crystal	symmetry	system	method	density-of-states mass of the electrons in HSE06 [mₑ]
monoclinic Bi1 Na1 Se2	C2/c	carriers: electrons	HSE06 with spin-orbit coupling where it matters, at 300 K	0.48
orthorhombic Hg1 Mg1 Se2	Pmn21	-	HSE06 with spin-orbit coupling where it matters, at 300 K	0.14
monoclinic Al2 Ca1 O4	P21/m	-	HSE06 with spin-orbit coupling where it matters, at 300 K	0.75